cubic potassium tantalate, shear strain of +1.2% between the [001] and [110] directions
functional: PBEsol
remark: doubtful: two programs disagree under PBEsol
softest optical mode frequency at q = 0 (negative if unstable): 50.73 cm^-1

NiY2F8 [#12]
functional: PBEsol
softest optical mode frequency at q = 0 (negative if unstable): 107.0 cm^-1

Cu3Ir2Pt [#187]
functional: HSE06
softest optical mode frequency at q = 0 (negative if unstable): 38.98 cm^-1

hexagonal-diamond germanium, shear strain of +4.5% between the [0001] and [11-20] directions
functional: LDA
softest optical mode frequency at q = 0 (negative if unstable): 51.24 cm^-1

Zn2HgMgTe4 [#156], (0001)-plane biaxial strain: -1%
functional: PET-OMat-S (machine-learned potential)
softest optical mode frequency at q = 0 (negative if unstable): 25.05 cm^-1

CaLa2PtAl3Ge2 [Amm2]
functional: PET-OMat-S (machine-learned potential)
softest optical mode frequency at q = 0 (negative if unstable): 72.26 cm^-1

CaAu3Si [I4mm]
functional: PET-OMat-S (machine-learned potential)
softest optical mode frequency at q = 0 (negative if unstable): 42.97 cm^-1

TiRbFrCl6 [#216], lattice fixed to that of FrCsTiCl6
functional: HSE06
softest optical mode frequency at q = 0 (negative if unstable): 27.77 cm^-1

Rh3CuTi4 [P4/mmm]
functional: MACE-MPA-0 (machine-learned potential)
softest optical mode frequency at q = 0 (negative if unstable): 66.39 cm^-1

ZnBa2SeO6 [#225], (001)-plane biaxial strain: +2.4%
functional: r²SCAN
softest optical mode frequency at q = 0 (negative if unstable): 63.76 cm^-1

CaCuO2 [P4/mmm], -0.75% uniaxial strain along [110]
functional: LDA
softest optical mode frequency at q = 0 (negative if unstable): 149.3 cm^-1

ordered Hf2.5Ti1.5Cr3 [#6]
functional: PET-OMat-S (machine-learned potential)
softest optical mode frequency at q = 0 (negative if unstable): 41.66 cm^-1

In4AlPAs4 [Imm2], +3% uniaxial strain along [100], other dimensions held
functional: PET-OMAD-S (machine-learned potential)
softest optical mode frequency at q = 0 (negative if unstable): 44.35 cm^-1

AlAg8 [#139], (110)-plane biaxial strain: +3%
functional: PBEsol
softest optical mode frequency at q = 0 (negative if unstable): 73.04 cm^-1

MoCr3W2 [#38]
functional: PBEsol
softest optical mode frequency at q = 0 (negative if unstable): 135.4 cm^-1

Co2LaB2 [#139], (001)-plane biaxial strain: -3%, cell clamped out of plane
functional: MACE-MPA-0 (machine-learned potential)
softest optical mode frequency at q = 0 (negative if unstable): 143.3 cm^-1

Zn4CdSe4Te [#160], under 1.5 GPa pressure
functional: r²SCAN
softest optical mode frequency at q = 0 (negative if unstable): 23.64 cm^-1

RuTiWTa [#216]
functional: LDA
softest optical mode frequency at q = 0 (negative if unstable): 162.0 cm^-1

Ar [Pm-3n]
functional: LDA
softest optical mode frequency at q = 0 (negative if unstable): 19.43 cm^-1

AgTi2 [#139], [100] axis strained uniaxially by -2%
functional: GAM
softest optical mode frequency at q = 0 (negative if unstable): 128.0 cm^-1

titanium orthosilicate (TiSiO4) [#65]
functional: PET-OMAD-S (machine-learned potential)
softest optical mode frequency at q = 0 (negative if unstable): 142.4 cm^-1
average κL at 300 K: 25.93 W/m-K
κl,avg (300 K, no isotope scattering): 26.17 W/m-K

In3AlP2N2 [Pmm2]
functional: r²SCAN
softest optical mode frequency at q = 0 (negative if unstable): 54.87 cm^-1

RbSiH3 [P21/m]
functional: PET-OMAD-S (machine-learned potential)
softest optical mode frequency at q = 0 (negative if unstable): 46.80 cm^-1

Zn4Hg3Te7 [#119]
functional: r²SCAN
softest optical mode frequency at q = 0 (negative if unstable): 20.21 cm^-1
average κL at 300 K: 1.732 W/m-K
κL (⊥ c, 300 K): 2.071 W/m-K
κl,avg (300 K, no isotope scattering): 1.749 W/m-K